Q: What does MACE-MPA-0 (machine-learned potential) give for orthorhombic ordered Sr0.5Ca0.5Fe2As2 (Cmmm, no. 65)?
A: The cell volume V is 348.1 Å³ and the number of atoms in the cell is 20.

Q: What does rev-vdW-DF2 give for monoclinic AlI4 (P2_1, no. 4)?
A: The cell volume V is 431.4 Å³ and the number of formula units Z is 2.